HSE06 run on Sc2CrC2 (space group C2/m), Mn substituting for Cr, 1 in 6 (remark: doubtful: it includes the strain energy of another functional's geometry) finished: energy of substitution = 0.76 eV